DFT (r2SCAN) run on tetragonal Ba4 Mg1 (No. 139) finished: Fermi velocity vF (rms) = 2.75 ×10⁵ m/s, maximum plasma frequency = 1.99 eV